DFT results

Task: estimate the DFT-r2SCAN result for Fe3 Mn1 Nb2 (R-3m).
Answer: Vzz(Nb) 0.50 ×10²¹ V/m², ηQ(Nb) 0.00, Nb quadrupolar coupling constant CQ (absolute value) 3.83 MHz, highest-frequency Nb NQR line 0.639 MHz, Vzz(Mn) -1.86 ×10²¹ V/m² and ηQ(Mn) 0.00

Q: What does DFT-r2SCAN give for Cu9 La1 Sn4 (I4/mcm)?
A: The Vzz(La) is -1.75 ×10²¹ V/m², the ηQ(La) is 0.00, the La quadrupolar coupling constant CQ (absolute value) is 8.74 MHz, the highest-frequency La NQR line is 1.87 MHz, the Vzz(Sn) is 11.5 ×10²¹ V/m² and the ηQ(Sn) is 0.30.

Q: What does DFT-r2SCAN give for Ag4 Ga1 In2 (P3m1)?
A: The Vzz(Ga) is -6.55 ×10²¹ V/m², the ηQ(Ga) is 0.00, the Ga quadrupolar coupling constant CQ (absolute value) is 27.1 MHz and the highest-frequency Ga NQR line is 13.5 MHz.

Task: estimate the DFT-r2SCAN result for Ba1 In2 O14 P4 (C2/c).
Answer: Vzz(Ba) 9.67 ×10²¹ V/m², ηQ(Ba) 0.09, Ba quadrupolar coupling constant CQ (absolute value) 55.2 MHz and highest-frequency Ba NQR line 27.6 MHz

Q: What does DFT-r2SCAN give for La2 O5 Os1 (I4/m)?
A: The Vzz(La) is 5.81 ×10²¹ V/m², the ηQ(La) is 0.61, the La quadrupolar coupling constant CQ (absolute value) is 28.9 MHz and the highest-frequency La NQR line is 5.96 MHz.

Task: estimate the DFT-r2SCAN result for Mg1 S3 Zn2 (Imm2).
Answer: Vzz(Mg) -0.23 ×10²¹ V/m², ηQ(Mg) 0.39, Mg quadrupolar coupling constant CQ (absolute value) 1.09 MHz, highest-frequency Mg NQR line 0.318 MHz, Vzz(Zn) -0.34 ×10²¹ V/m² and ηQ(Zn) 0.82

Task: estimate the r2SCAN+U+rVV10 result for Ca1 Cs2 I6 Mn1 (P-3m1).
Answer: Vzz(I) 14.9 ×10²¹ V/m², ηQ(I) 0.71, I quadrupolar coupling constant CQ (absolute value) 247 MHz and highest-frequency I NQR line 68.5 MHz

Q: What does r2SCAN+rVV10 give for Cd1 Cs1 Se3 Y1 (Cmcm)?
A: The Vzz(Cd) is -7.09 ×10²¹ V/m² and the ηQ(Cd) is 0.06.